DFT results

compound & space group & theory & width of the hyperbolic frequency range [eV] & absorptive part ε$_{2}$ of the interband dielectric function averaged from 800 to 2500 nm \\
\hline
Mg$_{5}$InAl$_{2}$ & I4/mcm & r2SCAN & 0.00 & 78 \\